With r²SCAN+rVV10, we obtain for Na2Y2B2TeO10 (space group #14) a shear modulus μ of 47 GPa and a Young modulus of 123 GPa.
With r2SCAN, we obtain for Mg4In3Sn2 (space group #2) a shear modulus μ of 14.3 GPa, a Young modulus of 39.0 GPa, a Poisson ratio of 0.36, a crystallographic density Dx of 5.32 g/cm^3, a bulk modulus under hydrostatic loading of 47.0 GPa and a universal anisotropy index A^U of 0.36.